DFT results

- K4Ru2TaNbO12 (P4/mmm): r²SCAN+rVV10 volume of the unit cell (20 atoms) 242.2 Å³
- tetragonal Au3CuGe4La2 (P-4m2): r2SCAN conventional cell volume 204.4 Å³, number of atoms in the cell 10
- Ga5Al3Te8 (P3m1): PET-OMat-S+D3(BJ) (machine-learned potential) volume of the unit cell (16 atoms) 480.4 Å³, volume per atom 30.02 Å³
- cubic Hf3Te (Pm-3n): PBEsol cell volume V 166.0 Å³, number of formula units Z 2
- monoclinic AlGa3O6 (Cm): revPBE+D3 conventional cell volume 209.6 Å³, number of atoms in the cell 20, volume per atom 10.48 Å³
- monoclinic Ga3In5Te8 (C2): PBEsol cell volume 944.0 Å³, number of formula units Z 2, volume per atom 29.50 Å³
- cubic Cu3Pt (Pm-3m): PBEsol volume of the unit cell 49.40 Å³, number of formula units Z 1
- tetragonal Fe11Sb10Ta9 (P-4m2): r2SCAN cell volume V 514.5 Å³, number of atoms in the cell 30
- monoclinic Cu2Te4TiTl2 (C2/m): r²SCAN+rVV10 unit cell volume (18 atoms) 472.9 Å³, volume per atom 26.27 Å³
- orthorhombic CaMgO10Ta4 (Amm2): MACE-MPA-0 (machine-learned potential) (remark: doubtful: it relaxed to a cell whose proportions differ from the given one's by over 8%) unit cell volume 482.9 Å³, number of formula units Z 2, volume per atom 15.09 Å³
- rhombohedral La2PtRh3 (R-3m): MACE-MPA-0 (machine-learned potential) cell volume V (hexagonal axes, 18 atoms) 349.9 Å³, volume per atom 19.44 Å³
- tetragonal Ag3BaGe (I4mm): LDA conventional cell volume 221.3 Å³, number of formula units Z 2, volume per atom 22.13 Å³
- orthorhombic BaHfS3 (barium hafnium sulfide) (Cmmm): r²SCAN+SOC cell volume V 500.2 Å³, number of formula units Z 4, volume per atom 25.01 Å³
- Sc3Ga2N5 (I4/mmm): PET-MAD-S 1.6 (machine-learned potential) volume of the unit cell 211.7 Å³, number of atoms in the cell 20, volume per atom 10.59 Å³
- AgCoMnF6 (P321): PBE+U conventional cell volume (27 atoms) 356.4 Å³, volume per atom 13.20 Å³
- LiBaGaAl2N4 (P42/m): r²SCAN+rVV10 unit cell volume 439.2 Å³, number of formula units Z 4, volume per atom 12.20 Å³